Computed values

Cs2CuAuI6 [I4/mmm] by LDA (remark: doubtful: it includes the strain energy of another functional's geometry) -> formation energy -0.97 eV/atom
CaLaAg<sub>2</sub> intermetallic [Fm-3m] by r²SCAN -> formation energy -0.30 eV/atom
Y3AlN [Pm-3m] by r²SCAN -> formation energy -1.06 eV/atom
PbCu<sub>6</sub>MnW<sub>8</sub>O<sub>32</sub> [P1] by r2SCAN+U -> formation energy -1.81 eV/atom